{"formula": "triclinic C12H18Cd3N12O2S4", "sg": "#2", "xc": "r²SCAN+rVV10", "average electron effective mass [m_e]": 2.30}
{"formula": "(001) orthorhombic perovskite PbRuO3 surface", "sg": "#62", "xc": "r²SCAN", "vacuum work function [eV]": 4.7}